Computed values

At the r²SCAN level, monoclinic EuY3P4O16 in No. 8 shows a net magnetization of 0.00 Bohr magnetons per atom.
According to HSE06+D3, orthorhombic InAsSe3 in No. 36 has a net magnetization of 0.00 Bohr magnetons per atom.
According to r²SCAN, cubic SnPtTi6 in No. 200 has a net magnetization of 0.06 Bohr magnetons per atom.
At the r²SCAN level, orthorhombic Rh13Ni3 in No. 38 shows a net magnetization of 0.00 Bohr magnetons per atom.
At the HSE06+D3 level, VMoF8 in P21 (remark: the magnetic order is undecided) shows a net magnetization of 0.00 Bohr magnetons per atom.
According to r²SCAN, CoRh3Pt in Cmcm has a net magnetization of 0.00 Bohr magnetons per atom.
According to GGA-PBEsol, trigonal RhBaPO6 in No. 149 has a net magnetization of 0.22 Bohr magnetons per atom.
According to revTPSS, orthorhombic FeMnB in No. 69 has a net magnetization of 0.99 Bohr magnetons per atom.
According to r²SCAN, tetragonal Al4IrPrSi2 in No. 123 (remark: 4f moments left out) has a net magnetization of 0.00 Bohr magnetons per atom.
According to r²SCAN, monoclinic Ag3Pd6Ge in No. 12 has a net magnetization of 0.00 Bohr magnetons per atom.
At the r²SCAN level, tetragonal IrNiCo14 in No. 123 shows a net magnetization of 1.73 Bohr magnetons per atom.
At the r²SCAN level, monoclinic SnCu5 in No. 12 shows a net magnetization of 0.00 Bohr magnetons per atom.